Calculated properties

Calculations on Ag2HgSiSeS3 in Cm with r2SCAN + spin-orbit coupling (remark: The undoped crystal's own electrons and holes change the coefficient by 10 μV/K or more up to 10¹⁸ per cm³ at 600 K and up to 10¹⁹ at 900 K, and the second set's often at heavier doping and lower temperature too. Those values, of which some even have their sign reversed, hang on the gap, and on giving electrons and holes the same relaxation time. r2SCAN usually makes a gap too narrow. HSE06 gives these bands a gap of 1.33 eV) yield a undoped conductivity over relaxation time (best conducting, 600 K) of 0.0092 ×10¹⁸ per Ω m s, a undoped conductivity over relaxation time (best conducting, 900 K) of 0.15 ×10¹⁸ per Ω m s, a undoped conductivity over relaxation time (second, 600 K) of 0.0091 ×10¹⁸ per Ω m s, a undoped conductivity over relaxation time (second, 900 K) of 0.15 ×10¹⁸ per Ω m s, a undoped conductivity over relaxation time (third, 600 K) of 0.0050 ×10¹⁸ per Ω m s and a undoped conductivity over relaxation time (third, 900 K) of 0.079 ×10¹⁸ per Ω m s. With HSE06 + spin-orbit coupling, we obtain for Ag2HgGeSe3S in Cm a undoped conductivity over relaxation time (best conducting, 600 K) of 0.0016 ×10¹⁸ per Ω m s, a undoped conductivity over relaxation time (best conducting, 900 K) of 0.046 ×10¹⁸ per Ω m s, a undoped conductivity over relaxation time (second, 600 K) of 0.0011 ×10¹⁸ per Ω m s, a undoped conductivity over relaxation time (second, 900 K) of 0.034 ×10¹⁸ per Ω m s, a undoped conductivity over relaxation time (third, 600 K) of 0.00092 ×10¹⁸ per Ω m s and a undoped conductivity over relaxation time (third, 900 K) of 0.028 ×10¹⁸ per Ω m s. With HSE06 + spin-orbit coupling, we obtain for TlAgS in Pnma a undoped conductivity over relaxation time (a, 600 K) of 0.00015 ×10¹⁸ per Ω m s, a undoped conductivity over relaxation time (a, 900 K) of 0.0066 ×10¹⁸ per Ω m s, a undoped conductivity over relaxation time (b, 600 K) of 0.00066 ×10¹⁸ per Ω m s, a undoped conductivity over relaxation time (b, 900 K) of 0.028 ×10¹⁸ per Ω m s, a undoped conductivity over relaxation time (c, 600 K) of 0.00040 ×10¹⁸ per Ω m s and a undoped conductivity over relaxation time (c, 900 K) of 0.016 ×10¹⁸ per Ω m s. With r2SCAN + spin-orbit coupling, we obtain for CdIn4As4Se in R3m (remark: The undoped crystal's own electrons and holes change the coefficient by 10 μV/K or more up to 10¹⁸ per cm³ at 300 K, up to 10¹⁹ at 600 K and up to 10²⁰ at 900 K, and the second set's often at heavier doping and lower temperature too. Those values, of which some even have their sign reversed, hang on the gap, and on giving electrons and holes the same relaxation time. r2SCAN usually makes a gap too narrow. HSE06 gives these bands a gap of 0.35 eV) a undoped conductivity over relaxation time (300 K) of 0.17 ×10¹⁸ per Ω m s, a undoped conductivity over relaxation time (600 K) of 0.69 ×10¹⁸ per Ω m s and a undoped conductivity over relaxation time (900 K) of 1.5 ×10¹⁸ per Ω m s. With HSE06, we obtain for NdZnAsO in P4/nmm a undoped conductivity over relaxation time (a, 900 K) of 0.00076 ×10¹⁸ per Ω m s and a undoped conductivity over relaxation time (c, 900 K) of 0.00010 ×10¹⁸ per Ω m s. Calculations on Rb2CuVS4 in Fddd with r2SCAN + spin-orbit coupling (remark: The undoped crystal's own electrons and holes change the coefficient by 10 μV/K or more up to 10¹⁸ per cm³ at 900 K, and the second set's often at heavier doping and lower temperature too. Those values hang on the gap, and on giving electrons and holes the same relaxation time. r2SCAN usually makes a gap too narrow) yield a undoped conductivity over relaxation time (900 K) of 0.0019 ×10¹⁸ per Ω m s. Calculations on wurtzite InP in P63mc with HSE06 + spin-orbit coupling yield a undoped conductivity over relaxation time (a, 900 K) of 0.00048 ×10¹⁸ per Ω m s and a undoped conductivity over relaxation time (c, 900 K) of 0.00056 ×10¹⁸ per Ω m s. Calculations on Sr2NbO3N in Cmcm with r2SCAN + spin-orbit coupling (remark: The undoped crystal's own electrons and holes change the coefficient by 10 μV/K or more up to 10¹⁸ per cm³ at 900 K, and the second set's often at heavier doping and lower temperature too. Those values hang on the gap, and on giving electrons and holes the same relaxation time. r2SCAN usually makes a gap too narrow. HSE06 gives these bands a gap of 1.52 eV) yield a undoped conductivity over relaxation time (a, 600 K) of 3.6e-07 ×10¹⁸ per Ω m s, a undoped conductivity over relaxation time (a, 900 K) of 9.7e-06 ×10¹⁸ per Ω m s, a undoped conductivity over relaxation time (b, 600 K) of 0.0011 ×10¹⁸ per Ω m s, a undoped conductivity over relaxation time (b, 900 K) of 0.036 ×10¹⁸ per Ω m s, a undoped conductivity over relaxation time (c, 600 K) of 0.0023 ×10¹⁸ per Ω m s and a undoped conductivity over relaxation time (c, 900 K) of 0.078 ×10¹⁸ per Ω m s.